First-principles data

r2SCAN+rVV10 gives LiIn2PS2 in P-4m2, no. 115 a volume per atom of 23 Å3/atom.

r2SCAN+rVV10 gives Ra2BiO3I in P21, no. 4 a net magnetic moment μ of 0.0 Bohr magnetons per atom.